First-principles data

Calculations on KZr(HPO4)(PO4) (P2/c) with DFT-r2SCAN yield an elastic constant (C46) of -10.5 GPa.

Calculations on P63mc ZnO(10-10) on R-3c TeO3(01-12) with r²SCAN+rVV10 with HSE06 band edges yield a valence offset (film less substrate) of 1.78 eV and a conduction offset (film less substrate) of 1.15 eV.

Calculations on SrNiTeO6 (P312) (at T = 300 K) with r²SCAN+U yield a lattice thermal conductivity within one 100 nm grain (a) of 8.6 W/(m K), a lattice thermal conductivity within one 100 nm grain (b) of 8.6 W/(m K) and a lattice thermal conductivity within one 100 nm grain (c) of 3.9 W/(m K).

Calculations on VSnS2Se2 (Pm) with rev-vdW-DF2 yield a density of states within about 0.2 eV of the Fermi level of 0.456 states/eV per atom, a spin polarisation near the Fermi level of 37.97 % and a largest spin moment on one atom of 0.683 μB.